First-principles data

DFT-r2SCAN gives Ta3Nb4W2 intermetallic [C2/m, no. 12] an elastic constant (C11) of 274 GPa, an elastic constant (C12) of 166 GPa, an elastic constant (C13) of 182 GPa, an elastic constant (C22) of 301 GPa, an elastic constant (C23) of 161 GPa and an elastic constant (C33) of 287 GPa.
DFT-r2SCAN predicts that a (11-20) slab of rubidium gadolinium oxide RbGdO2 [R-3m, no. 166] (7.0-Å-thick slab) has a surface electron affinity of 0.96 eV.
DFT-HSE06 gives the rubidium bismuth niobium oxide Rb2BiNbO6 [Amm2, no. 38] a computed band gap of 0.26 eV.
PET-MAD-S 1.6 (machine-learned potential) predicts that Ga4Al [C2/m] has a formation energy of 0.12 eV per atom.